| crystal | symmetry | method | result |
|---|---|---|---|
| Y8As3PSe3 | R-3m | r²SCAN+rVV10 | energy above hull 39 meV/atom; cohesive energy 5.54 eV/atom; states at Fermi level 0.45 per eV per atom; unenhanced Sommerfeld coefficient 16.1 mJ/(mol K²); density 5.31 g/cm³ |
| Zr2S | P63/mmc | DFT (r2SCAN) | energy above hull 21 meV/atom; cohesive energy 6.01 eV/atom; states at Fermi level 0.36 per eV per atom; unenhanced Sommerfeld coefficient 2.58 mJ/(mol K²); density 5.81 g/cm³ |
| BaPd2SnBi | P2_1/m | r²SCAN+rVV10 | energy above hull 33 meV/atom; cohesive energy 4.17 eV/atom; states at Fermi level 0.41 per eV per atom; unenhanced Sommerfeld coefficient 4.80 mJ/(mol K²); density 8.97 g/cm³; formation energy with spin-orbit coupling -0.733 eV/atom |
| Y2ScAgO | P4/mmm | DFT (r2SCAN) | energy above hull 76 meV/atom; cohesive energy 4.96 eV/atom; states at Fermi level 0.83 per eV per atom; unenhanced Sommerfeld coefficient 9.75 mJ/(mol K²); density 5.79 g/cm³ |